Within DFT-r2SCAN, an interstitial hydrogen atom (Hᵢ) in cubic Ni₁₁Y₃ (space group Fm3̄m, No. 225) is found to have a binding energy Eb of one inserted H atom of 1.13 eV, a change in cell volume induced by one extra hydrogen atom of -2.7 Å^3 and a M_tot(host cell + one H atom) − M_tot(host cell) of -0.79 μ_B.

Within DFT-r2SCAN, interstitial H in SmCu4Be (space group P-6m2) (remark: in a cell of 12 atoms) is found to have a binding energy Eb of one inserted H atom of 0.22 eV and a change in cell volume induced by one extra hydrogen atom of 2.4 Å^3.